Calculated properties

At the r²SCAN+rVV10, from the optical spectrum level, HfMoTc (Cmcm) shows a plasma energy of the free electrons of 5.71 eV.